DFT results

## EuIF (space group P4/nmm)
r2SCAN+rVV10 results
total magnetic moment per atom: 2.33 μB per atom

## WC-type TaN, Si–vacancy pair moving on the Ta sublattice
r2SCAN results
migration energy for two-dimensional diffusion in the (0 0 1) plane: 3.85 eV
3D migration energy Em (upper bound): 4.61 eV

## TiGe2O6 (space group P-31m), using the ZrGe2O6 cell parameters
r2SCAN results
average distance from each atom to its closest neighbor: 1.943 Å
Ti-site bond length averaged over the 6 nearest neighbours: 2.064 Å

## Mn2Fe21B6 (space group Fm-3m)
r2SCAN+SOC results
Mn orbital magnetic moment (spin quantization axis along a): 0.008 μB

## AlGaTe2 (space group P4/mmm), 3 + 3 superlattice
r2SCAN results
DOS within ~0.4 eV of EF: 0.407 states/eV per atom

## SrCaSn2O6 (space group Pmn21), holes
r2SCAN+SOC results
Seebeck coefficient α for a doping density of 1e+18/cm³ at 600 K: 784 uV/K
Seebeck coefficient α for a doping density of 1e+19/cm³ at 600 K: 586 uV/K
Seebeck coefficient α for a doping density of 1e+20/cm³ at 600 K: 388 uV/K
Seebeck coefficient α for a doping density of 1e+21/cm³ at 600 K: 196 uV/K

## Sc2Au2Ga (space group P4/mbm)
r2SCAN results
stiffness coefficient c11: 138 GPa
stiffness coefficient c12: 92.4 GPa
stiffness coefficient c13: 92.8 GPa
stiffness coefficient c33: 126 GPa
stiffness coefficient c44: 57.2 GPa
stiffness coefficient c66: 45.9 GPa

## Y6PdBr10 (space group P-1), Te_Br defect, Wyckoff 2i, x = 0.45, y = 0.82, z = 0.09, growth conditions giving the defect its lowest formation energy
r2SCAN+rVV10 with HSE06 band edges results
remark: further charges may be stable
energy of formation for net charge -1 with the electron chemical potential at the VBM: 0.53 eV